Simulation summary

Compound  Symmetry  Functional  Direction-averaged CLTE at 300 K [10⁻⁶/K]  Grüneisen coefficient at a temperature of 300 K  Isobaric heat capacity Cp at T = 300 K [J/(mol K)]  298.15 K entropy [J/(mol K)]
Al1 Co2 Si3  Pn3̄m  DFT-r2SCAN  8.489  1.630  131.88  128.70